Computed values

C3MoSi2 in P3m1, trigonal
functional: DFT-HSE06
lowest optical phonon at the zone centre (negative if imaginary): 136.8 cm⁻¹

NbSe6SnZr in R3, rhombohedral
functional: r²SCAN+rVV10
lowest optical phonon at the zone centre (negative if imaginary): 47.26 cm⁻¹

Al6Co2Ir3Ni in Pm, monoclinic
functional: PET-OMat-S (machine-learned potential)
lowest optical phonon at the zone centre (negative if imaginary): 90.12 cm⁻¹

Hf3N4 in C2/m, -2.25% biaxial strain in the (001) plane
functional: DFT-PBEsol
lowest optical phonon at the zone centre (negative if imaginary): 107.0 cm⁻¹